Calculated properties

[MACE-MPA-0 (machine-learned potential)] ScPt2Cd (P4/mmm): volume of the unit cell = 70.23 Å³, number of atoms in the cell = 4
[r²SCAN+rVV10] Cs₂KYCl₆ (Fm3̄m): volume of the unit cell (40 atoms) = 1357 Å³
[r²SCAN+rVV10] Ca₄Ni₄Cd (C2/m): volume of the unit cell = 372.7 Å³, number of formula units Z = 2
[MACE-MPA-0 (machine-learned potential)] tantalum carbide (P6̄2m): volume of the unit cell (6 atoms) = 73.27 Å³
[PBE+D3] CuC₅N₃H₄S (P2₁): volume of the unit cell (Z = 2) = 322.8 Å³
[vdW-DF] C49 zirconium disilicide: volume of the unit cell = 212.0 Å³, number of formula units Z = 4, volume per atom = 17.67 Å³
[r²SCAN] AgCu₂PS₄ (Pmn2₁): volume of the unit cell (Z = 2) = 295.5 Å³
[r²SCAN] CaLaN₄ (P4/mmm): volume of the unit cell (Z = 1) = 82.98 Å³, volume per atom = 13.83 Å³